DFT results

According to LDA, cadmium mercury zinc telluride (CdHgZnTe3) (P3m1) has a volume of the unit cell (Z = 1) of 187.2 Å³. At the HSE12+SOC level, YNbN2O (Pmc21) shows a volume of the conventional unit cell of 128.5 Å³ and a number of atoms in the cell of 10. According to r²SCAN+rVV10, Hf6Co4Cu5Au intermetallic (Amm2) has a conventional cell volume of 489.7 Å³, a number of formula units Z of 2 and a volume per atom of 15.30 Å³. According to GGA-PBE, Ti2Ni2GeSi (Pmn21) has a cell volume V of 163.7 Å³ and a number of formula units Z of 2. According to B3LYP, orthoferrosilite (ferrous metasilicate) has a conventional cell volume of 926.4 Å³ and a number of formula units Z of 16. At the r²SCAN level, zirconium titanium antimonide (ZrTiSb2) (P21) shows a conventional cell volume (8 atoms) of 170.6 Å³. At the PET-MAD-S 1.6 (machine-learned potential) level, ScAg2Zn3 intermetallic (P6/mmm) shows a unit-cell volume (Z = 1) of 101.5 Å³. At the HSE level, Ga3Al2P4Sb (Imm2) shows a volume of the conventional unit cell (20 atoms) of 440.1 Å³. According to optB88-vdW, Heusler Mn2VGa has a cell volume (16 atoms) of 195.0 Å³. According to r²SCAN, TaNbSi3As (Cm) has a cell volume (Z = 2) of 201.6 Å³. According to r²SCAN+SOC, lanthanum copper aluminum silicide (LaCuAlSi2) (I-4m2) has a cell volume V of 181.3 Å³ and a number of atoms in the cell of 10. At the GGA-PBEsol level, InAl3Sb2As2 (R3m) shows a cell volume V (hexagonal axes) of 652.7 Å³ and a number of atoms in the cell of 24.